DFT results

At the r2SCAN level, hexagonal antiperovskite Ba$_3$NSb in P6$_3$/mmc, hexagonal shows a cell volume of 333.1 Å³, a number of atoms in the cell of 10 and a volume per atom of 33.31 Å³.
At the r2SCAN+rVV10 level, monoclinic Np$_2$NaCs$_3$S$_6$ in C2/m, monoclinic shows a cell volume of 705.8 Å³ and a number of atoms in the cell of 24.
At the SCAN level, cubic PbCsBr$_3$ in Pm$\bar{3}$m, cubic shows a cell volume (Z = 1) of 207.0 Å³.
According to PET-OMAD-S (machine-learned potential), trigonal PdRhIr in P$\bar{3}$m1, trigonal has a cell volume of 84.09 Å³ and a number of formula units Z of 2.
At the GFN1-xTB (tight binding) level, rhombohedral In$_6$P$_5$As in R3, rhombohedral shows a cell volume (hexagonal axes) of 966.6 Å³ and a number of formula units Z of 3.
According to r2SCAN+rVV10, orthorhombic YSbSe$_3$ in Pnma, orthorhombic has a cell volume of 570.6 Å³, a number of atoms in the cell of 20 and a volume per atom of 28.53 Å³.
At the PET-OMAD-S (machine-learned potential) level, Zn4SSe2Te in Pmm2 shows a cell volume of 183.0 Å³, a number of atoms in the cell of 8 and a volume per atom of 22.87 Å³.
At the r2SCAN+rVV10 level, hexagonal Al$_6$Zn$_2$Cu in P$\bar{6}$2m, hexagonal shows a cell volume (9 atoms) of 134.8 Å³ and a volume per atom of 14.98 Å³.
According to r2SCAN, rutile MgF$_2$ in P4$_2$/mnm, tetragonal has a cell volume (6 atoms) of 64.36 Å³.
At the EAM (force field) level, Ti3Ni4 in I4/mmm (remark: doubtful: it relaxed to a cell whose proportions differ from the given one's by over 8%) shows a cell volume of 192.6 Å³ and a number of atoms in the cell of 14.
According to PET-OMAD-S (machine-learned potential), rhombohedral SnGe$_4$S$_3$Te$_2$ in R3m, rhombohedral has a cell volume (hexagonal axes) of 687.0 Å³, a number of formula units Z of 3 and a volume per atom of 22.90 Å³.
According to MACE-MPA-0 (machine-learned potential), rhombohedral ZnSiN$_2$ in R$\bar{3}$m, rhombohedral has a cell volume (hexagonal axes, Z = 3) of 106.9 Å³.
At the SevenNet-0 (machine-learned potential) level, monoclinic Ga$_6$N$_3$P$_2$As in Pm, monoclinic shows a cell volume (12 atoms) of 202.0 Å³.
According to r2SCAN, cubic Ga$_3$Ni$_4$Nb in Im$\bar{3}$m, cubic has a cell volume (Z = 2) of 202.7 Å³.
At the r2SCAN level, Ti4MnBi2 in I4/mcm shows a cell volume (Z = 4) of 560.6 Å³.
According to LDA, CsCd4As3 in P4/mmm has a cell volume (Z = 1) of 205.8 Å³.
According to PBEsol, rhombohedral Eu$_2$PBr in R$\bar{3}$m, rhombohedral has a cell volume (hexagonal axes) of 318.5 Å³, a number of atoms in the cell of 12 and a volume per atom of 26.54 Å³.
At the r2SCAN level, Ca₆S₄SeTe in C2 shows a cell volume (Z = 2) of 603.2 Å³.
At the r2SCAN level, rhombohedral AuIrBa$_2$ in R3m, rhombohedral shows a cell volume (hexagonal axes) of 465.6 Å³ and a number of formula units Z of 3.
According to HSE06, cubic GaP in I$\bar{4}$3d, cubic has a cell volume (Z = 12) of 473.8 Å³.
According to PET-OMat-S (machine-learned potential), monoclinic NaSb in P2$_1$/c, monoclinic has a cell volume of 489.8 Å³ and a number of formula units Z of 8.
At the PET-OMat-S (machine-learned potential) level, Sc3CoAg2 in Cmmm shows a cell volume of 447.6 Å³ and a number of formula units Z of 4.
According to r2SCAN+U, monoclinic VAl$_2$Li$_3$O$_6$ in C2/m, monoclinic has a cell volume (24 atoms) of 201.4 Å³.
According to r2SCAN, Ga4Bi3Sb in P-43m has a cell volume (8 atoms) of 249.7 Å³.
At the r2SCAN level, Ca4Ta2O9 in P-3c1 shows a cell volume of 403.2 Å³, a number of formula units Z of 2 and a volume per atom of 13.44 Å³.
At the PBE+U level, Gd2Y6Rh5C12 in C2/m shows a cell volume (50 atoms) of 745.5 Å³.
At the LDA level, SiGe3O8 in P-4 shows a cell volume of 171.6 Å³ and a number of formula units Z of 1.
At the r2SCAN+U level, Ca6NpO8 in Fm-3m shows a cell volume (60 atoms) of 906.6 Å³.
According to r2SCAN, rhombohedral Mn$_3$BeO$_6$ in R3, rhombohedral has a cell volume (hexagonal axes) of 286.9 Å³ and a number of atoms in the cell of 30.
According to MS-PBEl, hexagonal ZnCaSi in P6$_3$/mmc, hexagonal has a cell volume (6 atoms) of 129.2 Å³.
At the EAM (force field) level, FePt2Ni in Pmmm shows a cell volume (Z = 1) of 50.87 Å³ and a volume per atom of 12.72 Å³.
According to PBE, MnFeGa2F10 in C2/m has a cell volume of 377.5 Å³ and a number of formula units Z of 2.